Computed values

Compound; Symmetry; Theory; Remark; Result
tetragonal Au1 Si1 Sm1; P4/nmm, tetragonal; PBE; another spin order may be lower; magnetic moment per formula unit 5.80 μB
hexagonal Hf1 N2 Ta1; P63/mmc, hexagonal; r2SCAN; -; net magnetic moment 0.00 μB/formula unit
trigonal Au1 In2 K1 S4; P-3m1, trigonal; r2SCAN+rVV10; -; net magnetic moment per formula unit 0.00 μB
orthorhombic Be1 Mg1 S2; Pca21, orthorhombic; r2SCAN; -; magnetic moment 0.00 μB/formula unit
cubic Au1 N1 Ti3; Pm-3m, cubic; PBEsol; the magnetic order is undecided; net magnetic moment 0.48 μB/formula unit
triclinic Co1 I7 Ti1 Y1; P-1, triclinic; r2SCAN+U+rVV10; the magnetic order is undecided; magnetic moment 1.0 μB per formula unit
monoclinic In15 Mo1 O24; C2, monoclinic; r2SCAN; the magnetic order is undecided; total spin moment 0.00 μB/formula unit
orthorhombic Al1 Ru2 Ti1; Pmma, orthorhombic; OFR2; -; net magnetic moment per formula unit 0.00 μB
triclinic Cl6 Ta1 Te2; P-1, triclinic; r2SCAN+rVV10; -; total magnetic moment 0.00 μB per formula unit
Co2Hf2NbN5; P63/mmc; r2SCAN; -; total spin moment 0.00 μB per formula unit
orthorhombic Ir1 Sc1 Te3; Pca21, orthorhombic; r2SCAN; -; net magnetic moment per formula unit 0.00 μB
HfV2O4; Imma; r2SCAN; -; total spin moment per formula unit 0.00 μB
tetragonal H3 Rh2; P-4m2, tetragonal; PBEsol; -; magnetic moment 0.00 μB per formula unit
rhombohedral zinc dinitrate; R-3, rhombohedral; r2SCAN+rVV10; -; total magnetic moment 0.00 μB per formula unit
tetragonal Li1 Mn4 N4; I4/m, tetragonal; r2SCAN; -; total magnetic moment per formula unit 0.00 μB
PbRh2O4; P21/m; r2SCAN; -; total magnetic moment per formula unit 0.00 μB
LiCuMg3Ni3O8; C2/m; r2SCAN+U; -; net magnetic moment 3.72 μB/formula unit
Mn4Co3Ni; I4/mmm; HSE12; -; magnetic moment 20.07 μB per formula unit
tetragonal strontium sulphate; I-42m, tetragonal; r2SCAN; -; magnetic moment 0.00 μB per formula unit
monoclinic Ca4 Cl2 Se3; C2/m, monoclinic; r2SCAN+rVV10; -; net moment 0.00 μB per formula unit
rhombohedral Cl2 S1 V2; R3m, rhombohedral; HSE06; -; net moment 0.00 μB per formula unit
monoclinic Be4 C2 N1 Sc1; P21/m, monoclinic; r2SCAN; -; net magnetic moment 0.00 μB per formula unit
rhombohedral Co1 Rh1; R-3m, rhombohedral; LDA; another spin order may be lower; total magnetic moment per formula unit 2.02 μB
trigonal Hf1 Pt1 S6 V1; P312, trigonal; LDA; another spin order may be lower; total spin moment 1.00 μB/formula unit